Simulation summary

With r²SCAN+rVV10, we obtain for SrCaPI (R3m) a splitting of the top two valence bands of 0.00 eV.